## FeOBr in P2/c
rVV10 results
net moment per formula unit: 0.00 μB

## tetragonal Rb₄U₃Se₁₀ in I4/mmm, #139
r2SCAN+rVV10 results
net magnetic moment: 0.00 μB per formula unit